DFT results

InZnVF6 [P312] by r2SCAN => magnetic moment 0.22 μB/atom
Li6NI3 [I4/m] by r2SCAN shifted to the HSE06 gap => refractive index at 589 nm (across c) 2.06, refractive index at 589 nm (along c) 2.07
LiSmS2 [R-3m] by SevenNet-0 (machine-learned potential) => volume 21.6 Å³/atom
NbTe4Br [C2/c] by r2SCAN+rVV10 => formation energy -0.45 eV/atom